Calculated properties

crystal, space group, theory, result
Ag5 Pt1, Cmmm, r²SCAN+SOC, volume of the conventional unit cell 201.7 Å³; number of formula units Z 2; volume per atom 16.81 Å³
Be2 Mg5 S8 Zn1, C2, DFT-r2SCAN, unit-cell volume (32 atoms) 637.5 Å³
Ag2TiN2, P-3m1, DFT-r2SCAN, unit cell volume 62.31 Å³; number of formula units Z 1; volume per atom 12.46 Å³
As6 Sn7 Te1, R-3, DFT-r2SCAN, cell volume (hexagonal axes) 1042 Å³; number of atoms in the cell 42
Co4 Nb1 Ti1, F-43m, DFT (LDA), cell volume (Z = 4) 278.7 Å³
Pb3S2I2, C2/m, PET-MAD-S 1.6 (machine-learned potential), cell volume V (Z = 2) 501.3 Å³
Ir2 Pd1, I4/mmm, PET-OMat-S (machine-learned potential), volume of the unit cell (6 atoms) 88.59 Å³; volume per atom 14.77 Å³
GdB6, Pm-3m, optB86b-vdW, unit cell volume 69.23 Å³; number of formula units Z 1
Mg1 Sc1 Zr2, P4/mmm, DFT-r2SCAN, unit cell volume 92.12 Å³; number of atoms in the cell 4
Cu1 Th2, I4/mcm, DFT-PBEsol, unit cell volume 292.5 Å³; number of formula units Z 4; volume per atom 24.37 Å³
Al1 Pd2, Pnma, optB88-vdW, cell volume 176.4 Å³; number of formula units Z 4
C1 N3 Ti4, C2/m, PET-OMat-S (machine-learned potential), unit cell volume (16 atoms) 156.2 Å³
Ca1 Cs2 Te4 Th1, P2/m, r²SCAN+rVV10, volume of the conventional unit cell (8 atoms) 328.6 Å³
In1 S2 Tl1, C2/c, DFT-HSE06, volume of the conventional unit cell (64 atoms) 1884 Å³
Zn2Pd3O8, C2/m, r²SCAN+U, volume of the unit cell 292.2 Å³; number of formula units Z 2
Co7 Ge1, Fm-3m, DFT-r2SCAN, unit cell volume (Z = 4) 357.6 Å³
antifluorite Na2Te, -, WC, cell volume V 385.2 Å³; number of atoms in the cell 12; volume per atom 32.10 Å³
Hg1 S1, Cmc21, SOGGA, volume of the conventional unit cell 201.5 Å³; number of atoms in the cell 8
ordered Ga0.75Al0.25Sb, Pmm2, DFT-r2SCAN, conventional cell volume 232.4 Å³; number of atoms in the cell 8
Au1 Ba1 In1, P-6m2, SG4, cell volume (Z = 1) 89.07 Å³
cubic GeTiO3, -, DFT-PBEsol, volume of the conventional unit cell (5 atoms) 56.69 Å³
F6 Ra1 Rb1, Pm-3, DFT-PBEsol, cell volume 138.5 Å³; number of formula units Z 1; volume per atom 17.31 Å³
C1 Fe4 Mn4 O1, Pmmm, DFT-PBEsol, unit cell volume (Z = 1) 107.5 Å³
Ag2 Al2 La1, I4/mmm, r²SCAN+D4, unit cell volume (Z = 2) 212.7 Å³; volume per atom 21.27 Å³